First-principles data

formula & space group & system & theory & remark & result & observed \\
\hline
C₂₂H₁₈O₆ & C2 & - & HSE06 & - & theoretical VBM–CBM gap 3.21 eV & - \\
VSbF₂ & C2/m & - & r2SCAN+U+rVV10 & - & electronic DOS at the Fermi energy 0.22 per eV per atom & - \\
TaLi₃Te₄ & P4̄3m & (1 0 0) surface & r2SCAN+rVV10 & may be polar & surface energy per unit area 0.39 J/m^2 & - \\
KAsF₆ & R3̄m & Si-on-As substitution & HSE06 & further charges may be stable & (0/-) acceptor level above the valence band 2.15 eV; (0/-) acceptor level below the conduction band 5.81 eV & - \\
C14 Laves phase Mg₂Eu & - & - & r2SCAN & - & shear modulus 20.5 GPa; Young's modulus (Y) 49.8 GPa; Poisson's ratio σ 0.21; calculated density 3.81 g/cm^3; incompressibility K 28.8 GPa; AU 0.07 & - \\
Ni₁₃Nd₃B₂ & P6/mmm & - & vdW-DF2 & - & longitudinal sound speed 4.92 km s⁻¹; transverse sound velocity 2.55 km s⁻¹; ΘD 349 K & Debye temperature 285.9 K (from data over 0.3-300 K) \\
PbCaRbF₇ & Cmcm & - & r2SCAN & - & theoretical VBM–CBM gap 3.71 eV & - \\
Ta₅WNb₂ & Imm2 & - & HSE06 & doubtful: it includes the strain energy of another functional's geometry & ΔEf -0.02 eV atom⁻¹ & - \\
α-PbO2-type SnO₂ & Pbcn & - & r2SCAN & - & frequency ω of the strongest infrared-active mode 519 cm^-1; intensity of the strongest IR band 446 km/mol; IR intensity summed over all modes 2280 km/mol; maximum polar-mode LO frequency ωLO 735 cm^-1 & - \\
Cs₂PtSe₂O₆ & C2/m & - & r2SCAN & - & energy above the convex hull 74 meV/atom; cohesive energy of the solid 3.80 eV atom⁻¹; calculated density 4.97 g/cm^3; formation energy per atom including spin-orbit coupling -1.143 eV atom⁻¹ & - \\
VMnSi & P-62m & - & r2SCAN & - & Mn quadrupolar coupling magnitude 9.22 MHz; maximum manganese nuclear quadrupole resonance (NQR) frequency 2.54 MHz & - \\
CsF(100) covered by KCl(100) & - & - & r2SCAN+rVV10 & - & work of separation (WoS) 0.354 J/m^2; shortest interatomic distance across the interface 2.85 Å; dipole-induced potential shift at the interface 1.80 eV & - \\
FeMgSiO₄ & Pnma & temp. 300 K & r2SCAN+U & - & median velocity of phonons carrying heat along the worst-conducting direction 2.6 km s⁻¹; median relaxation time τ of the heat carriers in the most thermally resistive direction 7.2 ps & - \\
InNb₄C₂S & P6̄m2 & - & r2SCAN & - & stiffness coefficient c11 305 GPa; stiffness coefficient c12 83.8 GPa; stiffness coefficient c13 138 GPa; stiffness coefficient c33 298 GPa; stiffness coefficient c44 119 GPa & - \\
amorphous tantalum tellurium oxide (Ta/(Ta+Te) = 0.45) & - & - & r2SCAN+rVV10 & a learned potential made the glass & phonon heat capacity Cv(100 K) in the harmonic approximation 0.152 kJ/(kg K); phonon heat capacity Cv(150 K) in the harmonic approximation 0.215 kJ/(kg K); phonon heat capacity Cv(200 K) in the harmonic approximation 0.263 kJ/(kg K); phonon heat capacity Cv(250 K) in the harmonic approximation 0.299 kJ/(kg K); phonon heat capacity Cv(300 K) in the harmonic approximation 0.326 kJ/(kg K); phonon heat capacity Cv(400 K) in the harmonic approximation 0.362 kJ/(kg K) & - \\
ZnHg₂Se₃ & Cc & - & r2SCAN + SOC & The undoped crystal's own electrons and holes change the coefficient by 10 μV/K or more up to 10¹⁹ per cm³ at 300 K, up to 10²⁰ at 600 K and up to 10²⁰ at 900 K, and the second set's often at heavier doping and lower temperature too. Those values, of which some even have their sign reversed, hang on the gap, and on giving electrons and holes the same relaxation time. r2SCAN usually makes a gap too narrow. HSE06 gives these bands a gap of 0.47 eV & intrinsic electrical conductivity in the most conductive direction divided by the relaxation time at room temperature 0.42 ×10¹⁸ per Ω m s; intrinsic electrical conductivity in the most conductive direction divided by the relaxation time at 600 K 1.1 ×10¹⁸ per Ω m s; intrinsic electrical conductivity in the most conductive direction divided by the relaxation time at 900 K 2.2 ×10¹⁸ per Ω m s; undoped σ/τ along the second-best conducting axis at room temperature 0.37 ×10¹⁸ per Ω m s; undoped σ/τ along the second-best conducting axis at 600 K 1.0 ×10¹⁸ per Ω m s; undoped σ/τ along the second-best conducting axis at 900 K 2.1 ×10¹⁸ per Ω m s & - \\
SnRhPt₂ & P4/mmm & - & PBEsol + SOC & - & superconducting gap parameter Δ 0.022 meV; superconducting London penetration depth 69 nm; coherence length ξ 2000 nm; renormalized Sommerfeld coefficient γ0(1 + λep) 9.7 mJ/(K² mol of formula units); density of states at the Fermi level for both spins 0.74 per eV per atom; Drude plasma frequency 3.4 eV & - \\
RuSrSi₃ & I4mm & - & r2SCAN & - & stiffness coefficient c11 124 GPa; stiffness coefficient c12 89.8 GPa; stiffness coefficient c13 86.2 GPa; stiffness coefficient c33 178 GPa; stiffness coefficient c44 51.0 GPa; stiffness coefficient c66 58.9 GPa & - \\
amorphous Fe59Co18Nb16P7 & - & - & r2SCAN & a learned potential made the glass & mass density (ρ) 7.93 g/cm^3 & - \\
Al₂In₂Sr & I4/mmm & - & r2SCAN & - & intraband plasma frequency 4.36 eV; RMS Fermi velocity 9.83 ×10⁵ m/s; ρ0λ product 27.1 ×10⁻¹⁶ Ω m²; smallest intraband plasma frequency 2.67 eV; ωp,max 5.00 eV; ρ × λ (best axis) 21.3 ×10⁻¹⁶ Ω m² & - \\
Ga₂Pt₄La₃ & C2/m & - & r2SCAN & - & zz component of the Ga electric-field-gradient tensor in its principal axis system 7.31 ×10²¹ V/m²; gallium electric field gradient (EFG) asymmetry parameter 0.29; Ga quadrupolar coupling magnitude 30.2 MHz; maximum gallium nuclear quadrupole resonance (NQR) frequency 15.3 MHz & - \\
NbBiO₄ & C2/c & (0 1 0) surface, film thickness 11.2 Å & r2SCAN & - & surface ionisation energy 7.56 eV & - \\
Sc3Sb2 & P4/nmm & - & r2SCAN & - & ΔEf -0.98 eV atom⁻¹ & - \\
Co3Rh2 & C2/m & - & r2SCAN & - & cell volume per atom 12.4 Å^3/atom & - \\